Computed values

Crystal; Space group; Case; Functional; Remark; Result
Mg2Si2As3P; C2; Al_Mg defect; DFT-HSE06; -; "transition level above valence band (+1/0) 1.79 eV; transition level below conduction band (+1/0) 0.04 eV"
Pd3Ta2Se8; Pbam; F_Se defect, 4h site at (0.07, 0.38, 0.5); DFT-HSE06; -; "transition level above valence band (+1/0) 0.66 eV; transition level below conduction band (+1/0) 0.57 eV; transition level above valence band (0/-1) 1.18 eV; transition level below conduction band (0/-1) 0.06 eV"
Y2K5Si4O13F; P21/m; Cl_O defect, 2e site (0.72, 0.25, 0.49); r²SCAN with HSE06 band edges; -; "transition level above valence band (+1/-1) 4.72 eV; transition level below conduction band (+1/-1) 1.45 eV"
ScYO3; Ibca; V_O defect, 16f site, fractional coordinates 0.12, 0.11, 0.16; DFT-HSE06; further charges may be stable; "transition level above valence band (-1/-2) 5.58 eV; transition level below conduction band (-1/-2) 0.06 eV"